Calculated properties

When Sc6Sn2Si (P-62m) is calculated with DFT-r2SCAN, the EFG Vzz (Sn) is 7.38 ×10²¹ V/m², the electric field gradient asymmetry η at the tin nucleus is 0.00, the EFG Vzz (Si) is -2.75 ×10²¹ V/m² and the electric field gradient asymmetry η at the silicon nucleus is 0.00.
We ran r²SCAN+rVV10 shifted to the HSE06 gap on Ce(H2PO2)3·H2O (P-1) and found that its direct-transition absorption onset at α = 1 × 10⁴ cm⁻¹ is 6.12 eV, its calculated absorption edge offset above Eg is 1.55 eV, its direct-transition absorption onset at α = 10 × 10⁴ cm⁻¹ is 9.29 eV, its direct absorption coefficient at 589 nm is 0.00 per μm and its ideal PCE at 0.5 μm absorber thickness (direct transitions only) is 0.0 %.
We ran DFT-HSE06 on a substitutional fluorine impurity at the sulfur site in ordered W0.5Mo0.5S2 (P-3m1) (2d (1/3, 2/3, z) with z = 0.31) and found that its trap level Et − Ev (+/0) is 0.34 eV and its donor ionization energy (+/0) is 1.01 eV.
When the (110) face of Ba3ZnN2O (P4/mmm) (slab thickness = 8.6 Å) is calculated with HISS, the calculated lowest direct band-gap energy E_dir is 1.728 eV.
When PuTeO5 (Pbcm) is calculated with r²SCAN+rVV10, the energy above the convex hull is 42 meV/atom, the energy of cohesion is 5.01 eV per atom, the density ρ is 7.21 g/cm3 and the spin-orbit-corrected formation energy per atom is -2.129 eV per atom.
When RhTi5S10 (P-1) is calculated with DFT-r2SCAN, the formation enthalpy is -1.44 eV per atom.
When CH5NSe2 (Pc) (4 GPa) is calculated with HSE06+D3, the average volume per atom is 11.9 Å^3/atom.
When low-cristobalite GaPO4 is calculated with DFT-r2SCAN, the formation enthalpy is -2.31 eV per atom. Experiment gives GaPO4 (trigonal, P3121) a formation enthalpy of -1413 kJ/mol.
We ran PET-MAD-S 1.6 (machine-learned potential) on TiIrRhGa (I-4m2) and found that its bulk modulus is 203 GPa.
When Zr2(BO4)(PO4) (I-4) is calculated with DFT-HSE06, the calculated band gap is 4.82 eV.
When C14 YMg2 is calculated with DFT-r2SCAN, the electron-phonon coupling parameter λep is 0.36, the share of the total EPC constant due to the three lowest-frequency phonon branches is 20 %, the critical temperature for superconductivity is 0.10 K, the superconducting critical temperature Tc (anisotropic calculation) is 0.12 K, the McMillan superconducting critical temperature is 0.12 K and the critical temperature Tc estimated with the Allen–Dynes equation is 0.12 K.
When ordered ScSb0.75P0.25 (Cmmm) is calculated with DFT-r2SCAN, the 450 nm reflectance is 46 %, the 550 nm reflectance is 39 %, the 633 nm reflectance is 41 % and the 650 nm reflectance is 41 %.
When La2Zn7Al (P-4m2) is calculated with DFT-r2SCAN, the (ρλ)_max (worst transport axis) is 19.9 ×10⁻¹⁶ Ω m².
We ran r²SCAN for the defects, against the other code's G0W0 band edges on Li3VO4 (Pmn2_1) and found that its p-type doping limit above the G0W0 VBM is 1.98 eV and its n-type Fermi-level limit below the G₀W₀ conduction band edge is 0.08 eV.
When ZrPdPtSiGe (C222) (superlattice with a 1 + 1 repeat) is calculated with DFT-PBEsol, the formation enthalpy is -0.75 eV per atom.
We ran r²SCAN+U on Fr2TiF6 (P-3m1) and found that its energy above the convex hull is 0.0 meV/atom, its density ρ is 5.71 g/cm3 and its spin-orbit-corrected formation energy per atom is -3.488 eV per atom.
We ran DFT-HSE06 on Zr3CN (R-3) and found that its density of states within about 0.2 eV of the Fermi energy is 0.537 states/eV per atom.
When LiCuAl2O4 (I-4) is calculated with DFT-HSE06, the calculated smallest direct band-gap energy Eg,dir is 3.13 eV.
We ran r²SCAN with HSE06 band edges on a substitutional zirconium impurity at the lutetium site in Fr3Lu(PO4)2 (P-3m1) (at the chemical potential limit most favorable to the defect) and found that its defect formation enthalpy with the Fermi energy at midgap is -0.17 eV.
When Mg4RuGa5 (I4mm) is calculated with DFT-r2SCAN, the plasma frequency is 3.71 eV, the RMS Fermi velocity is 7.81 ×10⁵ m/s, the ρ·λ is 30.7 ×10⁻¹⁶ Ω m², the minimum unscreened plasma frequency is 3.39 eV, the Drude plasma energy (maximum over directions) is 4.27 eV and the resistivity scaling figure of merit ρλ for the best axis is 24.2 ×10⁻¹⁶ Ω m².
When LaAu10Bi (Pmmm) is calculated with DFT-r2SCAN, the DOS at the Fermi level (SOC included) is 0.41 per eV per atom.
We ran HSE06+SOC on hole-type charge carriers in K2S (Fm-3m) (remark: The holes are so heavy that they may hop rather than move in bands, which the calculation assumes) and found that its absolute Seebeck coefficient S(T = 300 K) at doping level N = 1e+18 cm⁻³ is 887 uV/K, its absolute Seebeck coefficient S(T = 300 K) at doping level N = 1e+19 cm⁻³ is 688 uV/K, its absolute Seebeck coefficient S(T = 300 K) at doping level N = 1e+20 cm⁻³ is 490 uV/K and its absolute Seebeck coefficient S(T = 300 K) at doping level N = 1e+21 cm⁻³ is 295 uV/K.
When Li3Pb (Fm-3m) is calculated with DFT-r2SCAN, the average Bader charge of Li is 0.85 e and the average Bader charge of Pb is -2.54 e.
When Ba3Ho2P4S16 (Pbcn) is calculated with HSE06+D3, the formation enthalpy is -1.40 eV per atom.